DFT results

| crystal | symmetry | case | functional | result |
|---|---|---|---|---|
| ordered MgSn0.75Ge0.25As2 | P1 | ε_[001] = +2%, uniaxial | r2SCAN | hole mass (harmonic mean over directions) 0.238 m_e; energy relative to the unstrained cell 2.112 meV/atom; uniaxial stress, positive in tension 1.274 GPa |
| ordered Na0.5Li0.5CoO2 | R-3m | superlattice period 1 + 1 | EV93 | hole mass (harmonic mean over directions) 3.977 m_e |
| ordered NaAlSe0.5S1.5 | C2 | - | PBEsol+D3 | hole mass (harmonic mean over directions) 0.633 m_e |
| GaN4Y3 | C2/m | - | r2SCAN | hole mass (harmonic mean over directions) 0.520 m_e |